1. monoclinic YAl₃N₄ (Cm), point defect N_Al, 2a site at (0.75, 0, 0.41): HSE (remark: further charges may be stable) (+/0) charge transition level above the VBM 1.13 eV, (+/0) charge transition level below the CBM 2.60 eV, (0/2-) charge transition level above the VBM 2.42 eV, (0/2-) charge transition level below the CBM 1.32 eV, (2-/3-) charge transition level above the VBM 2.89 eV, (2-/3-) charge transition level below the CBM 0.85 eV